{"compound": "SnCu3", "space_group": "#63", "method": "DFT-r2SCAN", "conventional cell volume [Å³]": 897.9, "number of atoms in the cell": 64}